With r²SCAN, we obtain for a (001) slab of barium indium oxide Ba7In3O2 in No. 139 a H adsorption energy (r2SCAN) of -0.39 eV, a DFT-r2SCAN NH2 adsorption energy of -0.25 eV and a r2SCAN adsorption energy of H relative to that of NH2 of -0.15 eV.

Calculations on a Cu3Au-type Pt3In(111) slab (slab: large) with r²SCAN yield a H adsorption energy (r2SCAN) of -0.66 eV, a S adsorption energy (r2SCAN) of -1.48 eV and a r2SCAN adsorption energy of H relative to that of S of 0.82 eV.

With r²SCAN, we obtain for the (100) surface of Ti2TaC3 in Cmmm (slab: large) a H adsorption energy (r2SCAN) of 0.20 eV.

With r²SCAN, we obtain for a (111) slab of copper palladium oxide CuPdO2 in No. 53 a H adsorption energy (r2SCAN) of -1.076 eV.

Calculations on a (210) slab of florenskyite (TiFeP) with r²SCAN yield a H adsorption energy (r2SCAN) of -0.83 eV, a N adsorption energy (r2SCAN) of -0.89 eV and a r2SCAN adsorption energy of H relative to that of N of 0.06 eV.